Simulation summary

Task: estimate the r²SCAN result for Sr9La6Al6Re4O35 (Immm).
Answer: volume of the conventional unit cell 1507 Å³ and number of formula units Z 2

Q: What does r2SCAN+rVV10 give for Sc6Cs2Se6S3 (P-31m)?
A: The cell volume V (17 atoms) is 434.4 Å³.

Task: estimate the LDA result for GaAl2N3 (P3m1).
Answer: unit cell volume 63.14 Å³, number of atoms in the cell 6 and volume per atom 10.52 Å³

Q: What does r2SCAN+rVV10 give for Sn2InCu4Sb (Pmm2)?
A: The cell volume (Z = 1) is 143.2 Å³.